Crystal  Symmetry  Case  Theory  Remark  Result
NbSbO4  Pna21  W on Nb's site  r²SCAN with HSE06 band edges  further charges may be stable  unpaired electrons (charge +1) 0.00; unpaired electrons (charge 0) 1; unpaired electrons (charge -1) 2
NaCuZrS3  Cmcm  Cu on Zr's site  r²SCAN with HSE06 band edges  -  unpaired electrons (charge -2) 1; unpaired electrons (charge -3) 0.00
V2O5  Cc  C on O's site, site 4a at 0.39 0.24 0.61  r²SCAN with HSE06 band edges  further charges may be stable  unpaired electrons (charge +4) 0.00; unpaired electrons (charge +3) 1
BaGeSiS₄  P2₁/m, monoclinic  point defect N_S, 4f position, fractional coordinates 0.29, 0.5, 0.59  r²SCAN+rVV10 with HSE06 band edges  -  unpaired electrons (charge +1) 0.00; unpaired electrons (charge 0) 1; unpaired electrons (charge -1) 0.00
HgBeS₂  I-42d, tetragonal  point defect Ni_Hg  r²SCAN with HSE06 band edges  further charges may be stable  unpaired electrons (charge +1) 3; unpaired electrons (charge 0) 2; unpaired electrons (charge -1) 1
ZnV2O6  Pbcn  Si on V's site  r²SCAN with HSE06 band edges  further charges may be stable  unpaired electrons (charge 0) 1; unpaired electrons (charge -1) 0.00
MgS₂O₇  P-1, triclinic  point defect Hᵢ  r²SCAN with HSE06 band edges  -  unpaired electrons (charge +1) 0.00; unpaired electrons (charge 0) 1; unpaired electrons (charge -1) 0.00
scheelite-type YVO₄  -  point defect Va_O  r²SCAN with HSE06 band edges  -  unpaired electrons (charge +2) 0.00; unpaired electrons (charge +1) 1
antiperovskite K₃OI  -  point defect Iᵢ  r²SCAN+rVV10 with HSE06 band edges  -  unpaired electrons (charge +1) 0.00; unpaired electrons (charge 0) 1; unpaired electrons (charge -1) 0.00
Li2Ba2SbAs  P-6m2  C on Sb's site  r²SCAN+rVV10 with HSE06 band edges  -  unpaired electrons (charge +1) 2; unpaired electrons (charge 0) 1; unpaired electrons (charge -1) 0.00
CuAu-ordered Ga₂AsP  -  point defect V_P  r²SCAN with HSE06 band edges  further charges may be stable  unpaired electrons (charge +3) 0.00; unpaired electrons (charge +1) 0.00; unpaired electrons (charge -1) 0.00; unpaired electrons (charge -2) 1; unpaired electrons (charge -3) 0.00
PtSi₃As₂  P1, triclinic  point defect V_As, crystallographic site 1a located at 0.94, 0.56, 0.59  r²SCAN with HSE06 band edges  further charges may be stable  unpaired electrons (charge 0) 1; unpaired electrons (charge -1) 0.00
BaTaF₇  Pa-3, cubic  point defect La_Ba, 4b site (0.5, 0.5, 0.5)  r²SCAN with HSE06 band edges  further charges may be stable  unpaired electrons (charge +1) 0.00; unpaired electrons (charge 0) 1
chalcopyrite InGaP₂  I-42d, tetragonal  point defect Gaᵢ  r²SCAN with HSE06 band edges  further charges may be stable  unpaired electrons (charge +3) 0.00; unpaired electrons (charge +2) 1; unpaired electrons (charge +1) 0.00
Ba₂TiSnO₆  Fm-3m, cubic  point defect Al_Sn  r²SCAN with HSE06 band edges  further charges may be stable  unpaired electrons (charge +2) 1; unpaired electrons (charge +1) 0.00; unpaired electrons (charge -1) 0.00
CsSbF₆  R-3, rhombohedral  point defect Hᵢ  r²SCAN with HSE06 band edges  further charges may be stable  unpaired electrons (charge +1) 0.00; unpaired electrons (charge 0) 1; unpaired electrons (charge -1) 0.00